With r2SCAN shifted to the HSE06 gap, we obtain for CsRh(HF₂)F₄ (space group P-1) a theoretical absorption onset energy minus bandgap of 0.05 eV, a direct optical absorption onset E_onset at 10 μm⁻¹ of 4.85 eV, a direct optical absorption coefficient α at λ = 589 nm of 0.00 per μm and an ideal solar cell efficiency for a 0.5 μm thick absorber with direct absorption only of 4.3 %.
With r²SCAN, we obtain for K₃Eu(BO₃)₂ (space group Pnnm) a μ_0M_s of 0.38 T.
With HSE06, we obtain for the point defect V(As) in LiAsSe₂ (space group Cc) a (+/−) charge transition level above the VBM of 0.67 eV and a (+/−) charge transition level below the CBM of 0.62 eV.
Calculations on Y₂AlSi₃ (space group Fmmm) with r²SCAN yield a DOS(EF) of 0.52 per eV per atom.
With r2SCAN with HSE06 band edges, we obtain for the point defect Fᵢ in YF₃ (space group P-3c1) a zero-phonon line for electron capture in charge state 0 of 7.67 eV, a structural relaxation energy after a defect of charge 0 captures an electron of 2.62 eV, a peak emission energy Eem for electron capture at charge 0 (if radiative) of 5.05 eV and a FWHM at 300 K of the luminescence from electron capture by a centre of charge 0 of 1.03 eV.
With HSE06 + spin-orbit coupling, we obtain for mobile electrons in C₈H₆CdClN₃O₃S (space group P2₁) (remark: The electrons are so heavy that they may hop rather than move in bands, which the calculation assumes) a Seebeck coefficient at 600 K and a carrier concentration of 1e+18 cm⁻³ of -783 μV/K, a Seebeck coefficient at 600 K and a carrier concentration of 1e+19 cm⁻³ of -585 μV/K, a Seebeck coefficient at 600 K and a carrier concentration of 1e+20 cm⁻³ of -386 μV/K and a Seebeck coefficient at 600 K and a carrier concentration of 1e+21 cm⁻³ of -180 μV/K.
Calculations on In₂Se₅ (space group C2/m) with r2SCAN+rVV10 (remark: has imaginary modes; without LO-TO splitting) yield a maximum zone-center phonon frequency (no LO-TO splitting) of 255 cm⁻¹.
Calculations on CaLiSb (space group I4/mmm) with HSE06 yield an E_f of -0.9 eV per atom.
With PET-OMAD-S+D3(BJ) (machine-learned potential), we obtain for Cu₂ZnSnS₃Se (space group P1) a lowest optical-branch frequency at the BZ center (negative for an imaginary mode) of 62.81 cm⁻¹.
Calculations on holes in SrHfO₃ (space group P4/mbm) with HSE06 + spin-orbit coupling yield a Seebeck coefficient at 600 K and a carrier concentration of 1e+18 cm⁻³ of 763 μV/K, a Seebeck coefficient at 600 K and a carrier concentration of 1e+19 cm⁻³ of 565 μV/K, a Seebeck coefficient at 600 K and a carrier concentration of 1e+20 cm⁻³ of 369 μV/K and a Seebeck coefficient at 600 K and a carrier concentration of 1e+21 cm⁻³ of 191 μV/K.
With HSE06, we obtain for CuZnGaTe₃ (space group Cm) an E_f of -0.5 eV per atom.
Calculations on CrUO4 (space group Pbcn) (at 600 K) with r2SCAN+U yield a median mean free path of heat-carrying phonons of 27 nm, a median group velocity vg of the heat carriers of 2.5 km/s and a median phonon lifetime (heat-carrying modes) of 9.7 ps.
Calculations on Sr3HfMn2O9 (space group P-3m1) with HSE06 yield a V/N of 12 Å3/atom.
Calculations on Y₄C₂BiSb (space group P-6m2) with r²SCAN yield an average imaginary part of the interband relative permittivity (800–2500 nm) of 16.
With LDA, we obtain for Mg2B (space group P-3m1) a V/N of 15 Å3/atom.
With r²SCAN, we obtain for AgBSe₂ (space group I-42d) an elastic tensor component C11 of 123 GPa, an elastic tensor component C12 of 64.9 GPa, an elastic tensor component C13 of 66.5 GPa, an elastic tensor component C33 of 85.1 GPa, an elastic tensor component C44 of 0.0 GPa and an elastic tensor component C66 of 33.7 GPa.